Computed values

1. TaTi2 (No. 227): PBEsol cell volume per atom 17 Å3/atom
2. Zn3(AsO4)2 (No. 14), holes in the valence band: r²SCAN+SOC S (900 K, doping 1e+18 cm⁻³) 770 uV/K, S (900 K, doping 1e+19 cm⁻³) 572 uV/K, S (900 K, doping 1e+20 cm⁻³) 374 uV/K, S (900 K, doping 1e+21 cm⁻³) 182 uV/K
3. ZrOHI (R-3m), at 8 GPa: PET-OMAD-S+D3(BJ) (machine-learned potential) lowest q = 0 optical phonon frequency ν_opt (minus sign if imaginary) 72.29 cm^-1
4. CaSbF5 (No. 14): r2SCAN enthalpy of formation -3.2 eV per atom
5. Sc2In2AlN5 (No. 166), R-3m ordered phase, 25% dissimilar pairs: HSE06 (remark: doubtful: it includes the strain energy of another functional's geometry) relative energy vs. the R-3m ordering with 0% heteroatomic pairs 9.208 meV/atom
6. Sr5Sb3Br (No. 193): r²SCAN+rVV10 computed bandgap energy 0.6 eV
7. GaGeSe3 (P-31m): r²SCAN+rVV10 E_hull 69 meV/atom, cohesive energy E_c 3.46 eV per atom, mass per unit volume 5.30 g/cm^3
8. Y6CTe3S2 (C2/m): r2SCAN imaginary part of the interband dielectric function at 0.5 eV 7.4, imaginary part of the interband dielectric function at 0.75 eV 20, imaginary part of the interband dielectric function at 1 eV 13, imaginary part of the interband dielectric function at 1.25 eV 6.5, imaginary part of the interband dielectric function at 1.5 eV 4.5, imaginary part of the interband dielectric function at 2 eV 8.2
9. Mn2FeZnN (No. 123): r2SCAN shear modulus μ 79.7 GPa, Young modulus 202 GPa, Poisson's ratio (μ) 0.27, mass per unit volume 6.88 g/cm^3, K 142 GPa, universal anisotropy 0.13
10. Fe2CoPdPt4 (No. 99): r2SCAN enthalpy of formation -0.2 eV per atom
11. Hf8Cr (I4/mmm): HSEsol computed bandgap energy 0.0 eV
12. chalcopyrite MgSnAs2 (I-42d): r2SCAN powder d_eff 91.7 pm/V, max. d_SHG (all polarizations parallel) 125 pm/V, Miller coefficient 0.141 pm/V
13. GdCu2Si2 (No. 139): r2SCAN imaginary part of the interband dielectric function at 0.5 eV 19, imaginary part of the interband dielectric function at 0.75 eV 20, imaginary part of the interband dielectric function at 1 eV 18, imaginary part of the interband dielectric function at 1.25 eV 21, imaginary part of the interband dielectric function at 1.5 eV 20, imaginary part of the interband dielectric function at 2 eV 17
14. Ti3VMo (No. 11): r2SCAN ρλ along the worst axis 24.2 ×10⁻¹⁶ Ω m²
15. NaCd2InS4 (No. 121), (100) slab, slab thickness = 15.1 Å: PBEsol computed smallest direct gap 1.274 eV
16. tetragonal titanium diantimonide (110)/rock-salt sodium iodide (100), coincidence cell 2: r²SCAN+rVV10 with HSE06 band edges (remark: this method failed a lab check: a barrier's change between two metals on one substrate) n-type Schottky barrier 3.26 eV, p-type Schottky barrier 1.20 eV